{"formula": "rock-salt TiN", "sg": "Fm-3m", "xc": "rev-vdW-DF2", "volume of the conventional unit cell (8 atoms) [Å³]": 75.83}
{"formula": "Ag2 B1 Ga1 O4", "sg": "No. 166", "xc": "r2SCAN meta-GGA", "unit cell volume (hexagonal axes) [Å³]": 305.8, "number of formula units Z": 3, "volume per atom [Å³]": 12.74}
{"formula": "NiO2F", "sg": "C2221", "xc": "r2SCAN meta-GGA", "unit cell volume [Å³]": 149.3, "number of atoms in the cell": 16, "volume per atom [Å³]": 9.332}
{"formula": "scheelite-type lead molybdate", "xc": "PET-OMAD-S (machine-learned potential)", "unit cell volume (Z = 4) [Å³]": 353.5}
{"formula": "indium gallium aluminum nitride (In₂GaAlN₄)", "sg": "No. 160", "xc": "HSE06 hybrid DFT", "cell volume (hexagonal axes, 24 atoms) [Å³]": 314.8}
{"formula": "C1 Ru4 Si3", "sg": "No. 146", "xc": "GGA-PBEsol", "conventional cell volume (hexagonal axes) [Å³]": 296.6, "number of formula units Z": 3}
{"formula": "HgC₂H₆", "sg": "No. 14", "xc": "r²SCAN+D4", "unit cell volume (18 atoms) [Å³]": 196.4, "volume per atom [Å³]": 10.91}
{"formula": "W-Ag compound WAg", "sg": "No. 221", "xc": "GGA-PBE", "volume of the conventional unit cell [Å³]": 33.31, "number of formula units Z": 1, "volume per atom [Å³]": 16.66}
{"formula": "ScCdSi", "sg": "P-6m2", "xc": "GGA-PBE", "cell volume (6 atoms) [Å³]": 114.8, "volume per atom [Å³]": 19.13}
{"formula": "V-Pt compound V₅Pt", "sg": "No. 65", "xc": "HSE12s", "unit cell volume (Z = 2) [Å³]": 158.1}
{"formula": "Gd₂O₂Se (gadolinium oxyselenide)", "sg": "No. 164", "xc": "MACE-MPA-0 (machine-learned potential)", "unit cell volume (Z = 1) [Å³]": 91.09, "volume per atom [Å³]": 18.22}
{"formula": "Be2Zn2STe3", "sg": "P-4m2", "xc": "GGA-PBEsol", "volume of the unit cell (8 atoms) [Å³]": 181.5, "volume per atom [Å³]": 22.69}
{"formula": "tin lead mercury selenide (SnPb₃HgSe₅)", "sg": "No. 8", "xc": "MACE-MPA-0 (machine-learned potential)", "remark": "doubtful: the cells may differ in a second way, such as a distortion that only some of them made, so their differences needn't come from the stated change", "volume of the conventional unit cell (20 atoms) [Å³]": 573.5}
{"formula": "Al1 Li1 O4 Si1", "sg": "No. 7", "xc": "r2SCAN meta-GGA", "cell volume (14 atoms) [Å³]": 161.0}
{"formula": "Mg1 Se4 Te2 Zn5", "sg": "No. 157", "xc": "r2SCAN meta-GGA", "unit cell volume (Z = 1) [Å³]": 303.1, "volume per atom [Å³]": 25.26}
{"formula": "tantalum selenide (Ta₂Se)", "sg": "No. 129", "xc": "SCAN+rVV10", "unit-cell volume (Z = 2) [Å³]": 112.4, "volume per atom [Å³]": 18.74}
{"formula": "TmCuPb", "sg": "P63mc", "xc": "r2SCAN meta-GGA", "cell volume V [Å³]": 129.4, "number of atoms in the cell": 6, "volume per atom [Å³]": 21.57}
{"formula": "Co-Pt compound Co₃Pt₄", "sg": "No. 166", "xc": "r2SCAN meta-GGA", "conventional cell volume (hexagonal axes) [Å³]": 288.3, "number of atoms in the cell": 21}
{"formula": "Li3Pd4Bi", "sg": "Pmma", "xc": "r2SCAN meta-GGA", "volume of the conventional unit cell (16 atoms) [Å³]": 244.3}
{"formula": "strontium ruthenium boride (SrRu₄B₄)", "sg": "No. 86", "xc": "r2SCAN meta-GGA", "conventional cell volume (18 atoms) [Å³]": 227.9, "volume per atom [Å³]": 12.66}
{"formula": "Nb3Tc4Ga2", "sg": "I4/mmm", "xc": "r2SCAN meta-GGA", "unit cell volume [Å³]": 277.7, "number of formula units Z": 2}
{"formula": "rubidium silver hydride (Rb₄AgH₅)", "sg": "No. 166", "xc": "r2SCAN meta-GGA", "conventional cell volume (hexagonal axes) [Å³]": 656.9, "number of formula units Z": 3}
{"formula": "MgRu2OsSi4", "sg": "P-1", "xc": "r²SCAN+rVV10", "cell volume V (16 atoms) [Å³]": 224.0}
{"formula": "full-Heusler MgPd₂Sb", "xc": "WC", "volume of the conventional unit cell [Å³]": 275.1, "number of atoms in the cell": 16}
{"formula": "Ni-Be-Ga compound Ni₂BeGa", "sg": "No. 123", "xc": "r2SCAN meta-GGA", "unit-cell volume [Å³]": 41.28, "number of formula units Z": 1}
{"formula": "MgCo₂O₄ (magnesium cobaltite)", "sg": "No. 59", "xc": "GGA-PBE", "conventional cell volume (28 atoms) [Å³]": 273.9}
{"formula": "TiRuAs", "sg": "P-62m", "xc": "r2SCAN meta-GGA", "conventional cell volume (Z = 3) [Å³]": 134.1}
{"formula": "TaMnZnAl9", "sg": "P-6m2", "xc": "GGA-PBE", "cell volume (12 atoms) [Å³]": 197.2}
{"formula": "Ca-Pd-In compound CaPdIn₄", "sg": "No. 63", "xc": "PET-MAD-S 1.6 (machine-learned potential)", "cell volume [Å³]": 566.2, "number of formula units Z": 4}
{"formula": "Co-Ir compound CoIr₃", "sg": "No. 44", "xc": "GGA-PBE", "volume of the conventional unit cell [Å³]": 110.8, "number of atoms in the cell": 8}
{"formula": "bismuthinite (bismuth sulfide)", "xc": "rev-vdW-DF2", "unit cell volume (Z = 4) [Å³]": 501.2}
{"formula": "aluminum indium selenide (Al₃InSe₄)", "sg": "No. 221", "xc": "GGA-PBEsol", "unit cell volume (8 atoms) [Å³]": 168.6}